First-principles data

## NbPtSi (Pnma), on the lattice of HfPtSi
MGGAC results
density of states within about 0.4 eV of the Fermi energy: 0.544 states/eV per atom

## SrCdGe (Pnma), electrons
r2SCAN + SOC results
remark: The undoped crystal's own electrons and holes change the coefficient by 10 μV/K or more up to 10²⁰ per cm³ at 300 K, up to 10²⁰ at 600 K and up to 10²¹ at 900 K, and the second set's often at heavier doping and lower temperature too. Those values hang on the overlap, and on giving electrons and holes the same relaxation time. r2SCAN can close a real gap. HSE06 gives these bands no gap
thermopower S with 1e+18 carriers/cm³ at 600 K: -31 μV/K
thermopower S with 1e+19 carriers/cm³ at 600 K: -33 μV/K
thermopower S with 1e+20 carriers/cm³ at 600 K: -48 μV/K
thermopower S with 1e+21 carriers/cm³ at 600 K: -71 μV/K

## Sc6AlFeO2 (Fm-3m)
DFT (r2SCAN) results
total magnetic moment per atom: 0.20 Bohr magnetons per atom

## Y8Ge3Te3Se (R-3m)
r2SCAN+rVV10 results
compression modulus: 65 GPa

## C₈H₄BrNO₃ (Pna2₁, no. 33)
r2SCAN+rVV10 results
density-of-states mass of conduction electrons: 5.9 mₑ
300 K effective density of conduction-band states NC: 3.6e+20 per cm³
energy separation between the two lowest conduction bands: 0.00 eV
hole mass: 10 mₑ
mh* (DOS): 15 mₑ
effective valence band density of states (300 K): 1.4e+21 per cm³

## Ti8NiSn2 (Cm)
DFT (r2SCAN) results
D(EF) with spin-orbit interaction: 0.48 per eV per atom

## Ti₅MoNi₄ (P4/mmm, no. 123)
DFT (r2SCAN) results
calculated band-gap energy: 0.00 eV

## YScSe₂ (R3m, no. 160)
hybrid DFT (HSE06) results
atomic volume: 22.0 Å³ per atom

## Co₂Pt₃Ni₂ (I4mm, no. 107)
DFT (LDA) results
remark: doubtful: it includes the strain energy of another functional's geometry
ΔHf: -0.02 eV per atom

## Sr(H₂SO₄)(HSO₄)₂ (P-1, no. 2)
r2SCAN+rVV10 results
G-modulus: 16.5 GPa
elastic modulus (E): 40.4 GPa
Poisson's ratio: 0.22
density: 2.71 g/cm3
bulk modulus under hydrostatic loading: 21.4 GPa
A^U: 2.2

## TaNiPd2 (I4/mmm)
DFT (r2SCAN) results
volume-normalized absorption cross section of a small nanosphere in water (400–700 nm): 7.2 μm²/μm³
volume-normalized absorption cross section of a small nanosphere in water (700–1350 nm): 3.3 μm²/μm³

## AlGa₃N₄(010) [wurtzite (11-20)]/AlAs(110) interface
r2SCAN+rVV10 results
W_sep: 1.35 J/m2
closest atomic contact across the interface: 1.86 Å
dipole-induced potential shift at the interface: -0.21 eV

## Pd₈AgTe₂ (C2/m, no. 12)
DFT (r2SCAN) results
average Bader charge of Pd: -0.11 e
average Bader charge of Ag: 0.13 e
average Bader charge of Te: 0.37 e

## film of NaH(100) on monoclinic BiVO₄(010)
r2SCAN+rVV10 with HSE06 band edges results
valence band offset of the film with respect to the substrate: 1.51 eV
conduction band offset of the film with respect to the substrate: 3.27 eV

## Ca₃Ni₂Zn₂As₄ (P-3m1, no. 164)
DFT (r2SCAN) results
remark: metallic, and in good metals electrons carry most of the heat
ratio of bulk modulus to shear modulus: 1.81
compressional wave velocity: 5.03 km/s
S-wave velocity VS: 2.84 km/s
Debye-averaged speed of sound: 3.16 km/s
Debye temperature (ΘD): 347 K
κph,min: 0.81 W/(m K)

## Zn₄SSeTe₂ (R3m, no. 160)
DFT-PBEsol results
atomic volume: 24.3 Å³ per atom